[DFT-HSE06] Lu3ScO6 [R-3, #148], O vacancy, crystallographic site 18f, atomic coordinates (0.03, 0.21, 0.4): charge-state transition level (+1/+2) referenced to the VBM = 2.97 eV, charge-state transition level (+1/+2) under the CBM = 2.98 eV, charge-state transition level (0/+1) referenced to the VBM = 3.98 eV, charge-state transition level (0/+1) under the CBM = 1.97 eV, charge-state transition level (-1/0) referenced to the VBM = 5.78 eV, charge-state transition level (-1/0) under the CBM = 0.17 eV
[r2SCAN shifted to the HSE06 gap] K5Tl(CO3)Se3 [P-1, #2]: theoretical blueshift of the absorption onset from the bandgap = 0.04 eV, photon energy hν at the 10 per micron onset of direct absorption = 2.79 eV, optical absorption coefficient for vertical transitions at a wavelength of 589 nm = 0.00 per μm, ideal solar cell efficiency for a 0.5 μm thick absorber with direct absorption only = 11.2 %
[r2SCAN+rVV10] Nb2O3(SO4)2 [R32], (0001) surface: surface semi-local DFT ionization potential (IP) = 9.68 eV, E_vac − E_CBM (semilocal DFT) = 6.95 eV
[DFT-PBEsol] Li3Al2GaO6 [Cm, #8]: static εr = 9.2
[DFT-r2SCAN] Sr3(BO3)2 (strontium orthoborate) [R-3c, #167], (01-12)-oriented surface, top layer O, then Sr: surface energy per unit area = 0.79 J/m2
[r2SCAN+U] (01-1)-oriented SrCaCo(PO4)2 surface [P-1, #2], top layer 2 O, then O, from the bulk band edges: valence band maximum below the vacuum level = 6.39 eV
[HSE06 + spin-orbit coupling] AgCuIn2Te2Se2 [C2], electrons: max. power factor/τ (Seebeck magnitude ≥ 100 μV/K, T = 900 K) = 5.6 ×10¹⁰ W/(m K² s)
[r2SCAN+rVV10 shifted to the HSE06 gap] K4BeBi2 [R-3m]: refractive index at 589 nm (E ⊥ c) = 2.64, real part of the refractive index for E ∥ c at 589 nm = 3.80
[r2SCAN+U] SrYCoO4 [Cmcm, #63]: energy above the convex hull = 88 meV atom⁻¹, ρ = 5.98 g/cm^3
[DFT-r2SCAN] Nb4AuC3 [P63/mmc]: 4d orbital population per Nb atom (occupied states) = 4.0, niobium 4d band centre (filled states only, Fermi level at zero) = -3.77 eV, 5d orbital population per Au atom (occupied states) = 9.6, gold 5d band centre (filled states only, Fermi level at zero) = -4.72 eV, 2p orbital population per C atom (occupied states) = 3.2, carbon 2p band centre (filled states only, Fermi level at zero) = -4.55 eV
[DFT-r2SCAN] Fr2AgCmF6 [Fm-3m, #225]: size of the spin moment μS per curium atom with spin-orbit interaction included = 6.16 μ_B, total spin magnetic moment with spin-orbit coupling = 6.83 μB per formula unit
[DFT-r2SCAN] (0001)-oriented C36 HfZn2 surface, top layer 3 Zn, then Hf and Zn and, on the other side, top layer Hf, then Zn: average surface energy of the two slab faces = 1.80 J/m2, mean surface stress (fxx + fyy)/2 (tension positive) = 1.7 N/m
[r2SCAN and r2SCAN+rVV10] BaYAgTe3 [P21/m, #11]: electronic dielectric constant = 7.47, ionic permittivity = 6.53, refractive index n = 2.73, birefringence Δn = 0.205, below-gap reflectance = 0.215, electronic contribution to the polarizability = 32.5 Å³ per formula unit
[DFT-r2SCAN] CaScAlSiO6 [C2, #5] (remark: signs depend on the cell's orientation): r32 = 0.55 pm/V, r43 = 0.53 pm/V, r22 = 0.35 pm/V, r63 = 0.19 pm/V, r52 = 0.12 pm/V, r61 = 0.06 pm/V
[r2SCAN+rVV10 with HSE06 band edges] LaSbS2Br2 [P21/c, #14], F atom occupying a S lattice site, at (0.16, 0.07, 0.81), Wyckoff 4e, for the growth condition that minimizes the defect's E_f: E_form (EF at midgap) = 1.18 eV
[DFT-r2SCAN] ScTi4N5 [Immm, #71]: distance between the nearest titanium and nitrogen atoms = 2.11 angstrom, distance between the nearest scandium and nitrogen atoms = 2.14 angstrom
[DFT-r2SCAN] AcRh3Sn2 [P6/mmm, #191]: 400–700 nm absorption cross section per volume of a sphere in water in the small-particle limit = 20 μm²/μm³, 700–1350 nm absorption cross section per volume of a sphere in water in the small-particle limit = 4.6 μm²/μm³
[DFT-r2SCAN] Co2FePdSe6 [R3, #146]: D(EF) = 0.55 per eV per atom
[DFT-r2SCAN] Tb2Pd2Sn [P4/mbm, #127]: 5d orbital population per Tb atom (occupied states) = 2.1, terbium 5d band centre (filled states only, Fermi level at zero) = -2.63 eV, 4d orbital population per Pd atom (occupied states) = 9.3, palladium 4d band centre (filled states only, Fermi level at zero) = -3.51 eV, 5s orbital population per Sn atom (occupied states) = 1.4, tin 5s band centre (filled states only, Fermi level at zero) = -7.57 eV
[DFT-PBEsol] PtIrNi2Si2 [P3m1, #156]: E_form = -0.53 eV/atom
[DFT-r2SCAN] SrLaGaO4 (strontium lanthanum gallate) [I4mm, #107], evaluated at temperature T = 300 K: heat-carrier mean free path (median) = 34 nm, median group velocity of heat-carrying phonons = 3.4 km/s, median heat-carrier lifetime = 10 ps
[GFN1-xTB (tight binding)] SnGeSi6 [Pmm2, #25], [010], [001] shear strain component = +3% (remark: without LO-TO splitting): ω_max(Γ) = 461 cm^-1
[DFT-r2SCAN] Cu2BN [P-3m1, #164]: theoretical energy gap = 0.00 eV
[DFT-r2SCAN] GaSiF5 [Immm, #71]: theoretical minimum direct energy gap = 4.24 eV